Computed values

NiS (P42/mmc) was studied in PBEsol+DMFT, where its electronic specific heat coefficient equals 4.368 mJ/(mol K²). Measurements on NiS (nickel arsenide structure, P63/mmc) find a Sommerfeld coefficient of 7.12 mJ/(mol K²) (metallic phase stabilised by non-stoichiometry). cubic Cd<sub>3</sub>In (Pm-3m) was studied in DFT (r2SCAN), where its convex hull distance ΔE<sub>hull</sub> equals 27 meV atom⁻¹, its energy of cohesion equals 1.37 eV/atom, its DOS at E<sub>F</sub> equals 0.31 per eV per atom, its bare Sommerfeld coefficient equals 2.92 mJ/(mol K²) and its ρ equals 8.25 g cm⁻³. Within DFT (r2SCAN), tetragonal CaSnO<sub>2</sub>S (P4mm) is found to have a vib. entropy (50 K) of 6.5 J/(mol K), a vib. entropy (100 K) of 27.5 J/(mol K), a vib. entropy (200 K) of 74.0 J/(mol K), a vib. entropy (298 K) of 112.0 J/(mol K), a vib. entropy (600 K) of 190.5 J/(mol K) and a vib. entropy (1000 K) of 252.0 J/(mol K). orthorhombic AgBiSCl<sub>2</sub> (Cmcm) was studied in DFT (r2SCAN), where its softest optical mode frequency at q = 0 (negative if unstable) equals 11.65 cm⁻¹, its direction-averaged CLTE at 300 K equals 20.18 ppm/°C, its mode-averaged Grüneisen parameter at T = 300 K equals 1.476, its isobaric heat capacity C<sub>p</sub> at T = 300 K equals 122.10 J/(mol K) and its S_298.15 equals 209.85 J/(mol K). xifengite (Fe<sub>5</sub>Si<sub>3</sub>) was studied in DFT (r2SCAN), where its convex hull distance ΔE<sub>hull</sub> equals 6 meV atom⁻¹, its energy of cohesion equals 4.91 eV/atom, its DOS at E<sub>F</sub> equals 0.56 per eV per atom, its bare Sommerfeld coefficient equals 10.48 mJ/(mol K²) and its ρ equals 6.61 g cm⁻³. When Fe5Si3 (P63/mcm) is measured, the density is 6.46 g/cm³ (Mn5Si3 type). tetragonal TaNb<sub>2</sub>Cd<sub>2</sub> (I4/mmm) was studied in PBEsol+DMFT, where its electronic specific heat coefficient equals 6.535 mJ/(mol K²). Within r2SCAN+rVV10, amorphous C46N30Si16B8 at 2.898 g/cm³ (remark: a learned potential made the glass; the alloy has partly unmixed) is found to have a phonon entropy S<sub>ph</sub> (T = 300 K) of 0.874 k_B per atom and a zero-point energy (ZPE) of 142 meV atom⁻¹. Within PBEsol+DMFT, monoclinic ordered Hf<sub>0.25</sub>Zr<sub>0.5</sub>Ti<sub>0.25</sub>N (C2) is found to have an electronic specific heat coefficient of 2.050 mJ/(mol K²). tetragonal Sr<sub>2</sub>Ir<sub>2</sub>GaGe (P4mm) was studied in DFT (r2SCAN), where its convex hull distance ΔE<sub>hull</sub> equals 16 meV atom⁻¹, its energy of cohesion equals 4.73 eV/atom, its DOS at E<sub>F</sub> equals 0.49 per eV per atom, its bare Sommerfeld coefficient equals 6.90 mJ/(mol K²), its ρ equals 8.33 g cm⁻³ and its formation energy per atom including spin-orbit coupling equals -0.616 eV/atom. PdAu3Zn (P-1) was studied in DFT (r2SCAN), where its convex hull distance ΔE<sub>hull</sub> equals 54 meV atom⁻¹, its energy of cohesion equals 3.36 eV/atom, its DOS at E<sub>F</sub> equals 0.30 per eV per atom, its bare Sommerfeld coefficient equals 3.55 mJ/(mol K²), its ρ equals 15.58 g cm⁻³ and its formation energy per atom including spin-orbit coupling equals -0.203 eV/atom. Within DFT (r2SCAN), Au<sub>4</sub>Al is found to have a ΔV/V on formation from the elements of -1.32 %, a heat of formation of -102.45 kJ/mol and an energy relative to competing phases of -6.25 kJ/mol. D019 Fe<sub>3</sub>Ga (under biaxial strain of -1.5% in the (0001) plane) was studied in PBEsol+DMFT, where its electronic specific heat coefficient equals 76.24 mJ/(mol K²).